{"compound": "CaAc2AgAs3", "space_group": "R3m", "method": "r2SCAN+rVV10", "volume of the conventional unit cell (hexagonal axes, 21 atoms) [Å³]": 612.6}
{"compound": "TmCuAsO", "space_group": "P4/nmm", "method": "r2SCAN", "volume of the conventional unit cell (Z = 2) [Å³]": 126.4}
{"compound": "thallium fluoride", "space_group": "P42/m, No. 84", "method": "r2SCAN+rVV10", "volume of the conventional unit cell (8 atoms) [Å³]": 166.4}
{"compound": "Rb-Li-Bi compound Rb2LiBi", "space_group": "Cmcm, No. 63", "method": "HSE06", "volume of the conventional unit cell (Z = 4) [Å³]": 666.3}
{"compound": "Zn2SnS4 (zinc tin sulfide)", "space_group": "P-42m, No. 111", "method": "r2SCAN", "volume of the conventional unit cell [Å³]": 156.0, "number of atoms in the cell": 7}
{"compound": "ZnMnSe2 (zinc manganese selenide)", "space_group": "I-42d, No. 122", "method": "r2SCAN", "volume of the conventional unit cell [Å³]": 381.3, "number of atoms in the cell": 16}
{"compound": "Pt-Ga-Sn compound Pt7Ga2Sn", "space_group": "I4/mmm, No. 139", "method": "r2SCAN", "volume of the conventional unit cell (20 atoms) [Å³]": 327.4}
{"compound": "Hf22UZnO24N16", "space_group": "Pm, No. 6", "method": "r2SCANh", "volume of the conventional unit cell (Z = 1) [Å³]": 892.2}
{"compound": "SnZnPAs", "space_group": "I212121, No. 24", "method": "PBE", "volume of the conventional unit cell (16 atoms) [Å³]": 395.5, "volume per atom [Å³]": 24.72}
{"compound": "Zn2SSe", "space_group": "R3m", "method": "Stillinger-Weber (force field)", "volume of the conventional unit cell (hexagonal axes) [Å³]": 257.2, "number of atoms in the cell": 12}
{"compound": "CaMgF4 (calcium magnesium fluoride)", "space_group": "P4/mmm, No. 123", "method": "MACE-MPA-0 (machine-learned potential)", "volume of the conventional unit cell (6 atoms) [Å³]": 73.46, "volume per atom [Å³]": 12.24}
{"compound": "Nb3VO10 (niobium vanadium oxide)", "space_group": "P1, No. 1", "method": "PET-OMAD-S (machine-learned potential)", "volume of the conventional unit cell (14 atoms) [Å³]": 187.8}
{"compound": "SnCs2Br4I2", "space_group": "I4/mmm, No. 139", "method": "BEEF-vdW", "volume of the conventional unit cell (Z = 2) [Å³]": 791.9}
{"compound": "CoMg7Li8Rb8O16", "space_group": "Cm, No. 8", "method": "r2SCAN", "volume of the conventional unit cell [Å³]": 1108, "number of formula units Z": 2}
{"compound": "MgRh3B (magnesium rhodium boride)", "space_group": "Pm-3m, No. 221", "method": "PBEsol", "volume of the conventional unit cell [Å³]": 66.67, "number of atoms in the cell": 5}
{"compound": "rock-salt BaO", "space_group": "Fm-3m", "method": "LDA", "volume of the conventional unit cell (8 atoms) [Å³]": 163.1}